Calculated properties

CrVF6 (space group R-3) (at 600 K) was studied in r2SCAN+U, where its lattice thermal conductivity within one 100 nm grain (a) equals 4.7 W/(m K), its lattice thermal conductivity within one 100 nm grain (b) equals 4.7 W/(m K) and its lattice thermal conductivity within one 100 nm grain (c) equals 6.5 W/(m K). Within r²SCAN, ScLa3O6 (space group R-3) (for T = 600 K) is found to have a lattice thermal conductivity within one 100 nm grain (a) of 2.3 W/(m K), a lattice thermal conductivity within one 100 nm grain (b) of 2.3 W/(m K) and a lattice thermal conductivity within one 100 nm grain (c) of 1.9 W/(m K). TaLaNaKO5 (space group P4/nmm) (for T = 300 K) was studied in r²SCAN, where its lattice thermal conductivity within one 100 nm grain (a) equals 2.3 W/(m K), its lattice thermal conductivity within one 100 nm grain (b) equals 2.3 W/(m K) and its lattice thermal conductivity within one 100 nm grain (c) equals 1.4 W/(m K). Within r2SCAN+rVV10, Ca2GeBr6 (space group P-31m) (at 300 K) is found to have a lattice thermal conductivity within one 100 nm grain (a) of 1.5 W/(m K), a lattice thermal conductivity within one 100 nm grain (b) of 1.5 W/(m K) and a lattice thermal conductivity within one 100 nm grain (c) of 0.41 W/(m K). Within r²SCAN, PtSrSbO6 (space group P312) (for T = 600 K) (remark: metallic, and in good metals electrons carry most of the heat; the lattice part leaves out scattering by electrons, so may be too high) is found to have a lattice thermal conductivity within one 100 nm grain (a) of 2.7 W/(m K), a lattice thermal conductivity within one 100 nm grain (b) of 2.7 W/(m K) and a lattice thermal conductivity within one 100 nm grain (c) of 1.3 W/(m K). MnMgCa3O6 (space group R-3c) (for T = 600 K) was studied in r2SCAN+U, where its lattice thermal conductivity within one 100 nm grain (a) equals 2.9 W/(m K), its lattice thermal conductivity within one 100 nm grain (b) equals 2.9 W/(m K) and its lattice thermal conductivity within one 100 nm grain (c) equals 4.5 W/(m K). Within r²SCAN, ZnBa3Sb2O9 (space group P63/mmc) (for T = 600 K) is found to have a lattice thermal conductivity within one 100 nm grain (a) of 1.2 W/(m K), a lattice thermal conductivity within one 100 nm grain (b) of 1.2 W/(m K) and a lattice thermal conductivity within one 100 nm grain (c) of 1.2 W/(m K). Within r2SCAN+rVV10, AlLiP2S6 (space group C2/c) (for T = 300 K) is found to have a lattice thermal conductivity within one 100 nm grain (a) of 4.1 W/(m K), a lattice thermal conductivity within one 100 nm grain (b) of 4.3 W/(m K) and a lattice thermal conductivity within one 100 nm grain (c) of 0.82 W/(m K). RbZn(HSeO3)2Br (space group P2/c) (at 300 K) was studied in r²SCAN, where its lattice thermal conductivity within one 100 nm grain (a) equals 1.2 W/(m K) and its lattice thermal conductivity within one 100 nm grain (c) equals 1.3 W/(m K). MnO(SeO4) (space group C2/c) (at 300 K) was studied in r2SCAN+U, where its lattice thermal conductivity within one 100 nm grain (a) equals 4.4 W/(m K), its lattice thermal conductivity within one 100 nm grain (b) equals 4.8 W/(m K) and its lattice thermal conductivity within one 100 nm grain (c) equals 7.3 W/(m K). CaNb2O11P2 (space group C2/c) (for T = 300 K) was studied in r²SCAN, where its lattice thermal conductivity within one 100 nm grain (a) equals 3.0 W/(m K), its lattice thermal conductivity within one 100 nm grain (b) equals 1.8 W/(m K) and its lattice thermal conductivity within one 100 nm grain (c) equals 2.6 W/(m K). Within r²SCAN, olivine-type EuNaGeO4 (for T = 600 K) is found to have a lattice thermal conductivity within one 100 nm grain (a) of 1.4 W/(m K), a lattice thermal conductivity within one 100 nm grain (b) of 1.9 W/(m K) and a lattice thermal conductivity within one 100 nm grain (c) of 1.6 W/(m K). Within r²SCAN, Zn3B7O13F (space group R3c) (for T = 300 K) is found to have a lattice thermal conductivity within one 100 nm grain (a) of 3.4 W/(m K), a lattice thermal conductivity within one 100 nm grain (b) of 3.4 W/(m K) and a lattice thermal conductivity within one 100 nm grain (c) of 3.6 W/(m K). CoSbS3 (space group Pnma) (for T = 300 K) was studied in r²SCAN, where its lattice thermal conductivity within one 100 nm grain (a) equals 1.1 W/(m K), its lattice thermal conductivity within one 100 nm grain (b) equals 6.4 W/(m K) and its lattice thermal conductivity within one 100 nm grain (c) equals 0.90 W/(m K). Within r2SCAN+rVV10, Sc2Rb3Cl9 (space group R-3c) (for T = 300 K) is found to have a lattice thermal conductivity within one 100 nm grain (a) of 0.42 W/(m K), a lattice thermal conductivity within one 100 nm grain (b) of 0.42 W/(m K) and a lattice thermal conductivity within one 100 nm grain (c) of 0.59 W/(m K). AgRu2P4O14 (space group P-1) (for T = 300 K) was studied in r²SCAN, where its lattice thermal conductivity within one 100 nm grain (a) equals 2.4 W/(m K) and its lattice thermal conductivity within one 100 nm grain (c) equals 1.5 W/(m K). CaMgO2 (space group Pmmn) (at 300 K) was studied in r²SCAN, where its lattice thermal conductivity within one 100 nm grain (a) equals 5.6 W/(m K), its lattice thermal conductivity within one 100 nm grain (b) equals 3.9 W/(m K) and its lattice thermal conductivity within one 100 nm grain (c) equals 3.8 W/(m K). Rb2LiLaB2O6 (space group P21/c) (for T = 300 K) was studied in r²SCAN, where its lattice thermal conductivity within one 100 nm grain (a) equals 0.80 W/(m K), its lattice thermal conductivity within one 100 nm grain (b) equals 0.84 W/(m K) and its lattice thermal conductivity within one 100 nm grain (c) equals 0.97 W/(m K). Within r2SCAN+U, NiLaB3O7 (space group Cmme) (for T = 600 K) is found to have a lattice thermal conductivity within one 100 nm grain (a) of 5.3 W/(m K), a lattice thermal conductivity within one 100 nm grain (b) of 5.7 W/(m K) and a lattice thermal conductivity within one 100 nm grain (c) of 3.8 W/(m K). manganese(II) selenate (space group Cmcm) (for T = 300 K) was studied in r2SCAN+U, where its lattice thermal conductivity within one 100 nm grain (a) equals 4.4 W/(m K), its lattice thermal conductivity within one 100 nm grain (b) equals 2.5 W/(m K) and its lattice thermal conductivity within one 100 nm grain (c) equals 3.4 W/(m K). Within r2SCAN+U, CrErTeO6 (space group P-31c) (for T = 600 K) is found to have a lattice thermal conductivity within one 100 nm grain (a) of 4.7 W/(m K), a lattice thermal conductivity within one 100 nm grain (b) of 4.7 W/(m K) and a lattice thermal conductivity within one 100 nm grain (c) of 3.8 W/(m K). NiScF6 (space group R-3) (at 300 K) was studied in r2SCAN+U, where its lattice thermal conductivity within one 100 nm grain (a) equals 4.3 W/(m K), its lattice thermal conductivity within one 100 nm grain (b) equals 4.3 W/(m K) and its lattice thermal conductivity within one 100 nm grain (c) equals 5.6 W/(m K). NaAl(PO4)F (space group C2/c) (at 600 K) was studied in r²SCAN, where its lattice thermal conductivity within one 100 nm grain (a) equals 2.8 W/(m K), its lattice thermal conductivity within one 100 nm grain (b) equals 3.2 W/(m K) and its lattice thermal conductivity within one 100 nm grain (c) equals 2.8 W/(m K). BaCu4TiO17P4 (space group P4212) (for T = 300 K) was studied in r²SCAN, where its lattice thermal conductivity within one 100 nm grain (a) equals 2.5 W/(m K), its lattice thermal conductivity within one 100 nm grain (b) equals 2.5 W/(m K) and its lattice thermal conductivity within one 100 nm grain (c) equals 1.5 W/(m K).